trigonal Sr2ClF3 (P-3m1) by DFT (r2SCAN) → cell volume V 104.8 Å³, number of atoms in the cell 6